tetragonal WSi₂(101) on top of rhombohedral LiTaO₃(112̄0) by r²SCAN+rVV10 → minimum distance across the interface d_min 1.68 Å, interfacial dipole 1.09 eV
hexagonal NaHgSb [P6₃mc, #186] by r2SCAN → theoretical Eg 0.00 eV
ML MoTe₂/Au(110) by r²SCAN+rVV10 → unrelaxed work of adhesion 0.895 J/m2, monolayer–substrate separation 2.611 Å, WF of the contact 5.004 eV, vacuum level shift on adding the 2D layer -0.777 eV
TaNb3C2As2 [P3m1] by r2SCAN → electric field gradient Vzz at Ta 1.92 ×10²¹ V/m², ηQ(Ta) 0.00, Ta quadrupolar coupling magnitude 147 MHz, highest NQR transition frequency for Ta 31.6 MHz
HfZn2Ga5 [C2/m] by r2SCAN → L* (CIELAB colour) 85, CIE 1976 a* coordinate 0.00, CIELAB b* -2, C*ab 2
orthorhombic Mg₃SeS₂ [Immm, #71], temperature: 600 K by r2SCAN → a-axis lattice thermal conductivity 3.2 W/mK, lattice thermal conductivity along the b axis 3.1 W/mK, lattice thermal conductivity along the c axis 2.7 W/mK
orthorhombic MnMoAs₂ [Pmn2₁, #31], spin spiral, turn angle 90° by r2SCAN → net magnetic moment μ 0.00 Bohr magnetons per atom
trigonal HfMoWO₈ [P3m1, #156] by r²SCAN+D3(BJ) → cell volume per atom 15.9 Å³/atom
tetragonal LaY₄In₅(100) surface [P4/mmm, #123], terminated by 2 In (out of 5 In) over LaY₄ by r2SCAN → WF 3.77 eV
orthorhombic CsRbHBr₃ [Cmcm, #63] by r²SCAN+rVV10 → E_above_hull 60 meV per atom, cohesive energy of the solid 2.80 eV atom⁻¹, ρ 3.29 g/cm³
Ca2Pd2AgIn5 [P4/mbm] by r2SCAN → spectral width of the hyperbolic regime 0.00 eV, mean imaginary part of the interband dielectric function from 800 to 2500 nm 45
tetragonal CuSn₂O₃ [P4mm, #99], uniaxially strained by -0.75% along [110] by r²SCAN+D3(BJ) → cell volume per atom 15.9 Å³/atom
tetragonal ordered CdS₀.₂₅Se₀.₂₅Te₀.₅ [I4̄2m, #121], same cell size and shape as Hg₄SSeTe₂ by HSE12+SOC → theoretical Eg 1.32 eV
tetragonal VMn₃Pd₁₂ [P4/mmm, #123] by SevenNet-0 (machine-learned potential) → B0 115 GPa
tetragonal ordered Ba₀.₅Sr₀.₅TcO₃ [P4/mmm, #123] by HSE06 → largest local moment 1.57 μ_B, net magnetization 0.00 T, energy gain of the FM state over the most stable alternative spin configuration -361 meV per magnetic atom
La3Cu2Sn4 [C2/m] by r2SCAN → volume-normalized absorption cross section of a small nanosphere in water (400–700 nm) 14 μm²/μm³, volume-normalized absorption cross section of a small nanosphere in water (700–1350 nm) 4.9 μm²/μm³